[r²SCANh] CsSbF6 [R-3]: calculated minimum direct energy gap = 7.71 eV, volumetric mass density = 4.24 g/cm^3, energy relative to the most stable decomposition products = -101 meV atom⁻¹